First-principles data

compound	space group	system	method	remark	result	experiment
β-NbPt3	-	-	DFT (PBEsol)	-	ΔH_f -0.69 eV atom⁻¹	-
AlAs2NaO7	P2_1/c	-	DFT (r2SCAN)	-	convex hull distance ΔE_hull 0.0 meV/atom; cohesive energy (E_coh) 4.71 eV atom⁻¹; density 4.03 g cm⁻³	AlAs2NaO7 (monoclinic): density = 4.02 g/cm³ (directly measured density)
AlSb3	P3m1	-	r2SCAN+rVV10	-	shear modulus G 26 GPa; elastic modulus 66 GPa	-
B4C32Rb3	P2/m	-	DFT (r2SCAN)	-	ΔH_f -0.07 eV atom⁻¹	-
ScOF (scandium oxide fluoride)	R-3m	-	DFT (PBEsol)	-	elastic modulus C33 174.7 GPa; elastic modulus C44 104.5 GPa; Poisson's ratio (Voigt–Reuss–Hill average) 0.318; polycrystalline longitudinal elastic wave velocity v_l 7.665 km/s; transverse sound velocity v_t of the polycrystalline aggregate 3.964 km/s; Debye temperature (elastic) 599.4 K	-
SrB2C2	-	(100) film, about 8 Å thick ({110} on the underlying tetragonal axes)	HISS	-	computed band gap 1.45 eV	-
MgGeP2 (magnesium germanium diphosphide)	P-4m2	-	DFT (r2SCAN)	-	ΔH_f -0.33 eV atom⁻¹	-
LuBiO4	P21/c	-	r2SCAN + spin-orbit coupling	The undoped crystal's own electrons and holes change the coefficient by 10 μV/K or more up to 10¹⁹ per cm³ at 900 K, and the second set's often at heavier doping and lower temperature too. Those values, of which some even have their sign reversed, hang on the gap, and on giving electrons and holes the same relaxation time. r2SCAN usually makes a gap too narrow. HSE06 gives these bands a gap of 2.15 eV; The holes are so heavy that they may hop rather than move in bands, which the calculation assumes	Seebeck coefficient α at 900 K without doping -580 μV K⁻¹	-
junction between GaP and ZnS, coherently strained to (110)-oriented ZnS	-	-	HSE06 + spin-orbit coupling	this method failed a lab check: barrier for electrons	conduction-band offset (second layer minus the first layer) 0.147 eV	-
F2O2Sr2	C2/m	-	DFT (r2SCAN)	-	electron effective mass 1.10 m0	-
Rh(001) on La-ended La2SiO5(010) (X1 oxyorthosilicate structure)	-	-	r2SCAN+rVV10	-	metal–substrate distance 1.99 Å	-
Pb3SnSrTe6Yb	P3m1	-	r2SCAN+rVV10	-	magnetic moment 0.00 Bohr magnetons per atom	-
GeSbSe glass (atomic ratio Ge:Sb:Se = 31:33:36)	-	-	r2SCAN with HSE06's shift	a learned potential made the glass	n(1550 nm) 4.538	-
Ag3AuSn4Sr2	P-4m2	-	DFT (r2SCAN)	-	ΔH_f -0.41 eV atom⁻¹	-
CaLaPd2	P4/mmm	-	DFT (r2SCAN)	-	computed band gap 0.00 eV	-
F5GaIn2	C2/c	-	r2SCAN+rVV10	-	mean phonon frequency ⟨ω⟩ for In atoms 71 cm-1; mean phonon frequency ⟨ω⟩ for Ga atoms 252 cm-1; mean phonon frequency ⟨ω⟩ for F atoms 273 cm-1	-
HfTiW4	F-43m	-	DFT (r2SCAN)	-	reflectivity at 450 nm 58 %; reflectivity at 550 nm 60 %; reflectivity at 633 nm 59 %; reflectivity at 650 nm 59 %	-
triclinic Na4P4O12·4H2O	-	mobile electrons	HSE06 + spin-orbit coupling	-	maximum PF/τ at 300 K 3.1 ×10¹⁰ W/(m K² s); maximum PF/τ at 600 K 8.5 ×10¹⁰ W/(m K² s); maximum PF/τ at 900 K 15 ×10¹⁰ W/(m K² s)	-
Tl5Br2F3	C2/m	-	r2SCAN+rVV10	-	number of 6s electrons per thallium atom in filled states 1.8; Tl 6s-band center vs. VBM (occupied states) -3.34 eV; number of 6p electrons per thallium atom in filled states 0.7; Tl 6p-band center vs. VBM (occupied states) -3.09 eV; number of 4p electrons per bromine atom in filled states 5.4; Br 4p-band center vs. VBM (occupied states) -1.46 eV	-
CdHg3S4	Pmn2_1	mercury vacancy (V_Hg), Wyck. 2a, frac. coords. 0 0.17 0	r2SCAN+rVV10 with HSE06 band edges	further charges may be stable	E(4+/2+) - E_VBM 0.06 eV; E_CBM - E(4+/2+) 0.83 eV; E(2+/0) - E_VBM 0.48 eV; E_CBM - E(2+/0) 0.41 eV; E(0/2-) - E_VBM 0.61 eV; E_CBM - E(0/2-) 0.28 eV	-
Sc4TiSb5	-	(001) film, about 14 Å thick ({100} on the underlying cubic axes), with Zr for the outermost Sc	hybrid DFT (HSE06)	-	density of states within about 0.2 eV of the Fermi energy 0.522 states/eV per atom	-
CrTiF6	C2/m	-	r2SCAN+U	-	mean local plus induced spin moment per Cr atom 3 μB; mean local plus induced spin moment per Ti atom 1 μB	-
C14 ScFe2	P63/mmc	-	DFT (r2SCAN)	-	imaginary part of the interband dielectric function averaged over 800–2500 nm 39.5; mean absorption cross section per unit volume of a small sphere in water at wavelengths from 700 to 1350 nm 4.6 μm² per μm³; mean absorption cross section per unit volume of a small sphere in water at wavelengths from 400 to 700 nm 14.6 μm² per μm³	-
InMg2Pd2	Immm	-	DFT (r2SCAN)	-	ε_2 at 3 eV excluding the intraband (Drude) term 12; ε_2 at 5 eV excluding the intraband (Drude) term 4.4	-
HfNbV4	F-43m	-	DFT (r2SCAN)	-	ε_2 at 3 eV excluding the intraband (Drude) term 18; ε_2 at 5 eV excluding the intraband (Drude) term 9.1	-
NaCa2IO6	P21/c	holes	HSE06 + spin-orbit coupling	The holes are so heavy that they may hop rather than move in bands, which the calculation assumes	maximum PF/τ at 300 K 8.5 ×10¹⁰ W/(m K² s); maximum PF/τ at 600 K 6.2 ×10¹⁰ W/(m K² s); maximum PF/τ at 900 K 5.6 ×10¹⁰ W/(m K² s)	-
Br6CaLiMgNa	R3	-	MS2	doubtful: it includes the strain energy of another functional's geometry	ΔH_f -1.83 eV atom⁻¹	-
Mg2InSbN4	Pmn21	-	Boltzmann equation in r2SCAN	-	coherence fraction κ_C/(κ_P + κ_C) at 300 K from r2SCAN BTE calculations 0.24 %; max-to-min anisotropy ratio of the phonon thermal conductivity at 300 K from r²SCAN BTE calculations 1.64; 300 K lattice thermal conductivity (LTC) in the lowest-κ direction from r2SCAN Boltzmann transport calculations 37.24 W/m-K; mean ratio of phonon line width to phonon frequency at 300 K (DFT-BTE, r2SCAN) 0.43 %; average κ_L at 300 K (BTE, r2SCAN) 48.78 W/m-K; r2SCAN orientationally averaged lattice thermal conductivity κ_lat for 20 nm grains at 300 K 6.51 W/m-K	-
pyrite-type nickel diphosphide	-	-	DFT (r2SCAN)	-	bulk modulus B 157 GPa	-
BiScO3 (bismuth scandium oxide)	R3c	-	DFT (r2SCAN)	-	convex hull distance ΔE_hull 27 meV/atom; cohesive energy (E_coh) 5.51 eV atom⁻¹; density 7.27 g cm⁻³; ΔH_f (incl. SOC) -2.451 eV atom⁻¹	-
(10-10) AlF9Sc2 surface	P-3m1	terminated by a half layer of F, with AlF beneath, from the bulk band edges	hybrid DFT (HSE06)	-	surface IP 12.76 eV	-
C28H24N2O2S	C2	-	r2SCAN+rVV10	-	elastic constant C46 0.9 GPa	-